Crystal	Symmetry	Case	Theory	Remark	Result
K2AgAuS2	C2/m	-	r2SCAN + spin-orbit coupling	-	valence-band spin-splitting energy 0.00 meV; VB spin-splitting coefficient α 0.00 eV Å; CB spin splitting 0.00 meV; conduction-band spin-splitting constant α 0.00 eV Å
Ca2PaIr2	C2/c, #15	-	r2SCAN	-	mean Bader effective charge QB of Ca 1.34 e; mean Bader effective charge QB of Pa 1.13 e; mean Bader effective charge QB of Ir -1.91 e
BaCaZnAs2	Cmc2_1, #36	T = 300 K	r2SCAN+rVV10	-	lattice thermal conductivity along the a axis within a single 100 nm grain 2.2 W/m-K; κL ∥ b (within one 100 nm grain) 1.2 W/m-K; c-axis lattice thermal conductivity of a single 100 nm grain 1.5 W/m-K
SrInAs	Pnma, #62	-	r2SCAN+rVV10	-	phonon band center 114 1/cm; Debye temperature ΘD based on the mean phonon frequency ⟨ω⟩ 219 K; largest phonon DOS gap 16 1/cm; ZPVE 21.2 meV/atom; heat capacity per unit mass at constant volume and 298 K 0.262 J/g·K
SrPt4B4	I4/m, #87	-	r2SCAN	-	absorption cross section per unit volume of a small sphere in water from 400 to 700 nm 15 μm²/μm³; absorption cross section per unit volume of a small sphere in water from 700 to 1350 nm 5.2 μm²/μm³
SrZnF4	I4_1/a, #88	antisite strontium on the zinc sublattice (SrZn)	r2SCAN with HSE06 band edges	-	N_unpaired (q = +1) 1; N_unpaired (q = 0) 0.00
non-crystalline 53.8Y2O3·29.2ZrO2·16.9SiO2	-	-	r2SCAN+rVV10	a learned potential made the glass	density 5.102 g/cm³; Young's modulus (Y) 126.262 GPa; avg. CN of cations 6.225; mean bond distance 2.234 Å; energy of formation ΔEf -3.745 eV/atom
Fm-3m BaSe(100) on Pnnm CaCl2(010)	-	-	r2SCAN+rVV10 with HSE06 band edges	-	barrier height for holes going from the film to the substrate 2.87 eV; barrier height for electrons going from the substrate to the film -1.50 eV